First-principles data

compound & space group & functional & remark & result \\
\hline
Ni4PdSr & P-6m2, no. 187 & r²SCAN & another spin order may be lower & net moment 2.51 μB/formula unit \\
Ba3S7Zr2 & Cmcm, no. 63 & r2SCAN+rVV10 & - & magnetic moment per formula unit 0.00 μB \\
Tm3PbB & Pm-3m & PBEsol+U+SOC & another spin order may be lower & total magnetic moment per formula unit 5.46 μB \\
HgInMg2 & I4/mmm, no. 139 & r²SCAN & - & total spin moment per formula unit 0.00 μB \\
Cu4Hg5Mn & P4/mmm, no. 123 & OFR2 & another spin order may be lower & net magnetic moment 4.05 μB per formula unit \\
BiMnO3 & P6_3cm, no. 185 & r2SCAN+rVV10 & the magnetic order is undecided & net magnetic moment 1.33 μB/formula unit \\
F6GdK2 & P-62m, no. 189 & r²SCAN & - & total magnetic moment 0.00 μB per formula unit \\
AuCoF6Tl2 & P-1, no. 2 & PBE+U & - & net magnetic moment 0.00 μB per formula unit \\
LiAgRuF6 & C2/c & r²SCAN & the magnetic order is undecided & total spin moment 0.00 μB per formula unit \\
Cu2Y3 & Cmmm, no. 65 & r²SCAN & - & total magnetic moment per formula unit 0.00 μB \\
Fe5Ga & C2/m, no. 12 & HSE06 & - & total magnetic moment 14.11 μB/formula unit \\
Bi2O3 & Iba2 & r2SCAN+rVV10 & - & magnetic moment per formula unit 0.00 μB \\
1T-S2Ti & P-3m1, no. 164 & r2SCAN+rVV10 & - & net magnetic moment 0.00 μB per formula unit \\
CoFe2 & P-3m1, no. 164 & r²SCAN & - & total magnetic moment per formula unit 7.21 μB \\
BaGdH6Rb & P-6, no. 174 & r²SCAN & - & net moment 0.00 μB/formula unit \\
C6Ge2Nb7 & R-3m, no. 166 & r²SCAN & - & net magnetic moment 0.00 μB per formula unit \\
GeMn4Sc4Si3 & Pm, no. 6 & r²SCAN & another spin order may be lower & total magnetic moment per formula unit 13.51 μB \\
GeI2La2 & R-3m, no. 166 & r2SCAN+rVV10 & - & net moment per formula unit 0.00 μB \\
FeGa5 & I4/mcm, no. 140 & r²SCAN & - & magnetic moment 1.63 μB per formula unit \\
As2Ni12Sb3 & P2/m, no. 10 & r2SCAN+rVV10 & - & magnetic moment 0.00 μB/formula unit \\
CGeLaMn2Si & P4mm, no. 99 & WC & another spin order may be lower & magnetic moment per formula unit 4.32 μB \\
OZr3 & R-3c, no. 167 & PBE & - & net moment 0.00 μB/formula unit \\
Al4W & Cm, no. 8 & rVV10 & - & magnetic moment per formula unit 0.00 μB \\
K3YPu2Te6 & C2/m & r2SCAN+rVV10 & - & total magnetic moment 0.00 μB per formula unit \\
FeLa4Ni3O12 & P-1, no. 2 & r2SCAN+U & - & magnetic moment 8.0 μB per formula unit \\
La2O5Si & C2/c, no. 15 & r²SCAN & - & magnetic moment per formula unit 0.00 μB \\
As2Ge3Se3 & Cm, no. 8 & r2SCAN+rVV10 & - & net magnetic moment 0.00 μB per formula unit \\
As4Cu3HNa5O16 & P1, no. 1 & r2SCAN+U & - & net moment per formula unit 0.00 μB \\
As3RbZn4 & P4/mmm, no. 123 & r²SCAN & - & total spin moment 0.00 μB per formula unit \\
NbS3Tl & Pnma, no. 62 & r2SCAN+rVV10 & - & total magnetic moment 0.00 μB per formula unit \\
Lu2CdO4 & Pnma & r²SCAN & - & total spin moment 0.00 μB per formula unit \\
Cr2GaInO6 & R3, no. 146 & r2SCAN+U & - & net magnetic moment 6.0 μB per formula unit \\